crystal; symmetry; method; E_f [eV/atom]
YCo2B2 (yttrium cobalt boride); Fddd; SevenNet-l3i5 (machine-learned potential); -0.6
SnCaTeO6; P-31c; r²SCAN+rVV10; -2.0